TiRhIrAl [F-43m] by r2SCAN meta-GGA => formation energy relative to the convex hull 22 meV atom⁻¹, cohesion energy 6.27 eV/atom, D(E<sub>F</sub>) 0.50 per eV per atom, band-structure Sommerfeld coefficient γ<sub>band</sub> 4.72 mJ/(mol K²), density ρ 10.83 g cm⁻³, formation energy per atom including spin-orbit coupling -1.045 eV/atom
Pt<sub>3</sub>Se<sub>4</sub> [R-3m] by r²SCAN+rVV10 => formation energy relative to the convex hull 24 meV atom⁻¹, cohesion energy 4.55 eV/atom, D(E<sub>F</sub>) 0.31 per eV per atom, band-structure Sommerfeld coefficient γ<sub>band</sub> 5.11 mJ/(mol K²), density ρ 10.7 g cm⁻³, formation energy per atom including spin-orbit coupling -0.372 eV/atom
SrCu<sub>3</sub>Zn [Imma] by r2SCAN meta-GGA => formation energy relative to the convex hull 52 meV atom⁻¹, cohesion energy 3.07 eV/atom, D(E<sub>F</sub>) 0.45 per eV per atom, band-structure Sommerfeld coefficient γ<sub>band</sub> 5.30 mJ/(mol K²), density ρ 6.05 g cm⁻³
ZnIn2Ga6 [P2/m] by r2SCAN meta-GGA => formation energy relative to the convex hull 92 meV atom⁻¹, cohesion energy 2.50 eV/atom, D(E<sub>F</sub>) 0.36 per eV per atom, band-structure Sommerfeld coefficient γ<sub>band</sub> 7.56 mJ/(mol K²), density ρ 6.70 g cm⁻³
Y<sub>3</sub>Au<sub>3</sub>Zn<sub>8</sub> [C2/m] by r2SCAN meta-GGA => formation energy relative to the convex hull 4 meV atom⁻¹, cohesion energy 2.99 eV/atom, D(E<sub>F</sub>) 0.46 per eV per atom, band-structure Sommerfeld coefficient γ<sub>band</sub> 15.1 mJ/(mol K²), density ρ 9.05 g cm⁻³, formation energy per atom including spin-orbit coupling -0.549 eV/atom
Pd<sub>2</sub>AgBi [Fm-3m] by r2SCAN meta-GGA => formation energy relative to the convex hull 17 meV atom⁻¹, cohesion energy 3.53 eV/atom, D(E<sub>F</sub>) 0.34 per eV per atom, band-structure Sommerfeld coefficient γ<sub>band</sub> 3.20 mJ/(mol K²), density ρ 12.1 g cm⁻³, formation energy per atom including spin-orbit coupling -0.133 eV/atom
Sr2Mg4Sn3Bi [P-4m2] by r2SCAN meta-GGA => formation energy relative to the convex hull 75 meV atom⁻¹, cohesion energy 2.74 eV/atom, D(E<sub>F</sub>) 0.10 per eV per atom, band-structure Sommerfeld coefficient γ<sub>band</sub> 2.5 mJ/(mol K²), density ρ 4.84 g cm⁻³, formation energy per atom including spin-orbit coupling -0.491 eV/atom
CsAg3Cl6 [P1] by r²SCAN+rVV10 => formation energy relative to the convex hull 59 meV atom⁻¹, cohesion energy 2.78 eV/atom, D(E<sub>F</sub>) 0.09 per eV per atom, band-structure Sommerfeld coefficient γ<sub>band</sub> 2.1 mJ/(mol K²), density ρ 4.38 g cm⁻³
Hf<sub>11</sub>Ga<sub>10</sub> [I4/mmm] by r2SCAN meta-GGA => formation energy relative to the convex hull 22 meV atom⁻¹, cohesion energy 5.25 eV/atom, D(E<sub>F</sub>) 0.46 per eV per atom, band-structure Sommerfeld coefficient γ<sub>band</sub> 22.5 mJ/(mol K²), density ρ 11.36 g cm⁻³, formation energy per atom including spin-orbit coupling -0.566 eV/atom
Am<sub>5</sub>Ru<sub>2</sub>O<sub>12</sub> [C2/m] by r2SCAN meta-GGA => formation energy relative to the convex hull 17 meV atom⁻¹, cohesion energy 5.67 eV/atom, D(E<sub>F</sub>) 0.52 per eV per atom, band-structure Sommerfeld coefficient γ<sub>band</sub> 23.2 mJ/(mol K²), density ρ 10.17 g cm⁻³, formation energy per atom including spin-orbit coupling -2.672 eV/atom
MnFe<sub>3</sub>Si<sub>4</sub> [R3] by r2SCAN meta-GGA => formation energy relative to the convex hull 24 meV atom⁻¹, cohesion energy 4.77 eV/atom, D(E<sub>F</sub>) 0.53 per eV per atom, band-structure Sommerfeld coefficient γ<sub>band</sub> 9.92 mJ/(mol K²), density ρ 6.25 g cm⁻³
La3Co2 [R-3c] by r2SCAN meta-GGA => formation energy relative to the convex hull 153 meV atom⁻¹, cohesion energy 4.16 eV/atom, D(E<sub>F</sub>) 0.58 per eV per atom, band-structure Sommerfeld coefficient γ<sub>band</sub> 6.85 mJ/(mol K²), density ρ 6.63 g cm⁻³
CuAg<sub>3</sub> [P4/nmm] by r2SCAN meta-GGA => formation energy relative to the convex hull 41 meV atom⁻¹, cohesion energy 3.09 eV/atom, D(E<sub>F</sub>) 0.27 per eV per atom, band-structure Sommerfeld coefficient γ<sub>band</sub> 2.52 mJ/(mol K²), density ρ 10.16 g cm⁻³
Y<sub>5</sub>Ag<sub>3</sub> [P4/mmm] by r2SCAN meta-GGA => formation energy relative to the convex hull 20 meV atom⁻¹, cohesion energy 3.88 eV/atom, D(E<sub>F</sub>) 0.62 per eV per atom, band-structure Sommerfeld coefficient γ<sub>band</sub> 11.68 mJ/(mol K²), density ρ 6.06 g cm⁻³
RhCuSb6 [C2/m] by r²SCAN+rVV10 => formation energy relative to the convex hull 76 meV atom⁻¹, cohesion energy 3.48 eV/atom, D(E<sub>F</sub>) 0.41 per eV per atom, band-structure Sommerfeld coefficient γ<sub>band</sub> 7.68 mJ/(mol K²), density ρ 7.33 g cm⁻³, formation energy per atom including spin-orbit coupling -0.139 eV/atom
Ti<sub>4</sub>Zn<sub>2</sub>In<sub>5</sub> [P2/m] by r2SCAN meta-GGA => formation energy relative to the convex hull 44 meV atom⁻¹, cohesion energy 3.29 eV/atom, D(E<sub>F</sub>) 0.31 per eV per atom, band-structure Sommerfeld coefficient γ<sub>band</sub> 8.1 mJ/(mol K²), density ρ 7.26 g cm⁻³
CaIn<sub>2</sub>SnTe<sub>4</sub> [P2/m] by r²SCAN+rVV10 => formation energy relative to the convex hull 96 meV atom⁻¹, cohesion energy 3.30 eV/atom, D(E<sub>F</sub>) 0.49 per eV per atom, band-structure Sommerfeld coefficient γ<sub>band</sub> 9.20 mJ/(mol K²), density ρ 6.02 g cm⁻³, formation energy per atom including spin-orbit coupling -0.669 eV/atom
CaBi3Ru4O14 [C2] by r2SCAN meta-GGA => formation energy relative to the convex hull 0.0 meV atom⁻¹, cohesion energy 4.81 eV/atom, D(E<sub>F</sub>) 0.21 per eV per atom, band-structure Sommerfeld coefficient γ<sub>band</sub> 11.0 mJ/(mol K²), density ρ 7.90 g cm⁻³, formation energy per atom including spin-orbit coupling -1.388 eV/atom
Fe<sub>3</sub>B<sub>2</sub> [Immm] by r2SCAN meta-GGA => formation energy relative to the convex hull 85 meV atom⁻¹, cohesion energy 5.44 eV/atom, D(E<sub>F</sub>) 0.48 per eV per atom, band-structure Sommerfeld coefficient γ<sub>band</sub> 5.65 mJ/(mol K²), density ρ 7.01 g cm⁻³
CaAg<sub>2</sub>Zn<sub>4</sub> [I4/mmm] by r2SCAN meta-GGA => formation energy relative to the convex hull 41 meV atom⁻¹, cohesion energy 2.14 eV/atom, D(E<sub>F</sub>) 0.30 per eV per atom, band-structure Sommerfeld coefficient γ<sub>band</sub> 4.90 mJ/(mol K²), density ρ 7.06 g cm⁻³
ScZrGa4 [Immm] by r2SCAN meta-GGA => formation energy relative to the convex hull 57 meV atom⁻¹, cohesion energy 4.09 eV/atom, D(E<sub>F</sub>) 0.30 per eV per atom, band-structure Sommerfeld coefficient γ<sub>band</sub> 4.26 mJ/(mol K²), density ρ 6.59 g cm⁻³
CsPd<sub>2</sub>F<sub>6</sub> [Fd-3m] by r2SCAN meta-GGA => formation energy relative to the convex hull 30 meV atom⁻¹, cohesion energy 3.43 eV/atom, D(E<sub>F</sub>) 0.17 per eV per atom, band-structure Sommerfeld coefficient γ<sub>band</sub> 3.69 mJ/(mol K²), density ρ 4.87 g cm⁻³
TaCrSi [P-62m] by r2SCAN meta-GGA => formation energy relative to the convex hull 11 meV atom⁻¹, cohesion energy 5.81 eV/atom, D(E<sub>F</sub>) 0.46 per eV per atom, band-structure Sommerfeld coefficient γ<sub>band</sub> 3.24 mJ/(mol K²), density ρ 10.52 g cm⁻³, formation energy per atom including spin-orbit coupling -0.442 eV/atom
AuO [C2/c] by r2SCAN meta-GGA => formation energy relative to the convex hull 4 meV atom⁻¹, cohesion energy 3.25 eV/atom, D(E<sub>F</sub>) 0.19 per eV per atom, band-structure Sommerfeld coefficient γ<sub>band</sub> 0.88 mJ/(mol K²), density ρ 11.04 g cm⁻³, formation energy per atom including spin-orbit coupling -0.132 eV/atom